First-principles data

With r2SCAN+U+rVV10, we obtain for CrO2 (space group Pnma) a unit-cell volume of 122.9 Å³ and a number of atoms in the cell of 12.
With DFT-PBE, we obtain for rock-salt lead telluride a unit cell volume of 281.6 Å³, a number of atoms in the cell of 8 and a volume per atom of 35.19 Å³.
Calculations on LuYBi₂ (space group R-3m) with DFT-r2SCAN yield a volume of the conventional unit cell (hexagonal axes) of 368.4 Å³ and a number of formula units Z of 3.
Calculations on Co₃PtN (space group Pm-3m) with DFT-r2SCAN yield a volume of the conventional unit cell (Z = 1) of 54.45 Å³.